DFT results

HSE06 gives Bi2OTi6 (space group #12) a volume of the conventional unit cell (Z = 2) of 308.7 Å³.